Computed values

Compound, Space group, Method, Remark, Result
SmBS3, No. 33, r2SCAN meta-GGA, 4f levels left out, theoretical direct gap Eg^dir 2.76 eV
MoCr2Pt9, No. 123, r2SCAN meta-GGA, -, (Vxx − Vyy)/Vzz at the Mo site 0.00; principal EFG component Vzz at the Cr site -0.63 ×10²¹ V/m²; (Vxx − Vyy)/Vzz at the Cr site 0.00
BaGaAlO4, No. 5, r2SCAN meta-GGA, -, magnetic moment per atom 0.00 Bohr magnetons per atom
C28H18Br4CuF2N2O2, No. 5, r²SCAN+rVV10, -, energy above hull (E_hull) 310 meV per atom; E_coh 5.10 eV per atom; calculated density 2.17 g/cc
WCoSi, Pnma, r2SCAN meta-GGA, -, mean atoms-in-molecules (AIM) basin volume for W 14.4 Å³; mean atoms-in-molecules (AIM) basin volume for Co 11.3 Å³; mean atoms-in-molecules (AIM) basin volume for Si 11.3 Å³
thallium hexachloroplatinate, No. 225, r²SCAN + SOC, -, Seebeck coefficient α at 900 K without doping -488 μV K⁻¹
Mn2As3, No. 167, r2SCAN meta-GGA, -, mean atoms-in-molecules (AIM) basin volume for Mn 10.9 Å³; mean atoms-in-molecules (AIM) basin volume for As 22.1 Å³
Hf4SnC2S, No. 187, r2SCAN meta-GGA, -, small-sphere absorption in water over the 400–700 nm range 16 μm²/μm³; small-sphere absorption in water over the 700–1350 nm range 5.6 μm²/μm³